{"compound": "Al2SnY", "space_group": "P4/mmm", "method": "r²SCAN", "CIELAB lightness": 85, "color coordinate a*": -2, "CIELAB b*": 0.00, "C* (CIELAB color)": 2}
{"compound": "BaCaInN", "space_group": "Cmcm", "method": "r2SCAN+rVV10", "CIELAB lightness": 69, "color coordinate a*": -7, "CIELAB b*": 3, "C* (CIELAB color)": 7}
{"compound": "Ti3Co2Ag", "space_group": "P4/mmm", "method": "r²SCAN", "CIELAB lightness": 73, "color coordinate a*": 5, "CIELAB b*": -6, "C* (CIELAB color)": 8}
{"compound": "MnRhAl2", "space_group": "P4/mmm", "method": "r²SCAN", "CIELAB lightness": 73, "color coordinate a*": 3, "CIELAB b*": 3, "C* (CIELAB color)": 4}
{"compound": "Y2Rh5SnB2", "space_group": "P4/mbm", "method": "r²SCAN", "CIELAB lightness": 75, "color coordinate a*": -1, "CIELAB b*": 3, "C* (CIELAB color)": 3}
{"compound": "AsSTe2Y4", "space_group": "P2/m", "method": "r2SCAN+rVV10", "CIELAB lightness": 60, "color coordinate a*": 3, "CIELAB b*": 7, "C* (CIELAB color)": 8}
{"compound": "Ru6ZnSi5", "space_group": "Immm", "method": "r²SCAN", "CIELAB lightness": 67, "color coordinate a*": -3, "CIELAB b*": -6, "C* (CIELAB color)": 7}
{"compound": "Co2FeZn", "space_group": "P4/mmm", "method": "r²SCAN", "CIELAB lightness": 81, "color coordinate a*": 6, "CIELAB b*": -1, "C* (CIELAB color)": 6}
{"compound": "Ce2H2Pb", "space_group": "I4/mmm", "method": "r²SCAN", "CIELAB lightness": 75, "color coordinate a*": -2, "CIELAB b*": -2, "C* (CIELAB color)": 3}
{"compound": "TiWZn", "space_group": "P4/nmm", "method": "r²SCAN", "CIELAB lightness": 81, "color coordinate a*": 1, "CIELAB b*": -2, "C* (CIELAB color)": 2}
{"compound": "CuPd2S4", "space_group": "Cmmm", "method": "r²SCAN", "CIELAB lightness": 81, "color coordinate a*": 0.00, "CIELAB b*": 6, "C* (CIELAB color)": 6}
{"compound": "Ti2Rh2In", "space_group": "P4/mbm", "method": "r²SCAN", "CIELAB lightness": 81, "color coordinate a*": -1, "CIELAB b*": 5, "C* (CIELAB color)": 5}
{"compound": "AlPt7Sn2", "space_group": "I4/mmm", "method": "r²SCAN", "CIELAB lightness": 81, "color coordinate a*": 0.00, "CIELAB b*": 0.00, "C* (CIELAB color)": 0.00}
{"compound": "Ca2MgS4Sc", "space_group": "P2/m", "method": "r²SCAN", "CIELAB lightness": 36, "color coordinate a*": 1, "CIELAB b*": -11, "C* (CIELAB color)": 11}
{"compound": "Cs2ScU3O12", "space_group": "R-3m", "method": "r²SCAN", "CIELAB lightness": 43, "color coordinate a*": 1, "CIELAB b*": -9, "C* (CIELAB color)": 9}
{"compound": "Hf2ZrPdCu2Al3", "space_group": "Amm2", "method": "r²SCAN", "CIELAB lightness": 77, "color coordinate a*": 0.00, "CIELAB b*": 1, "C* (CIELAB color)": 1}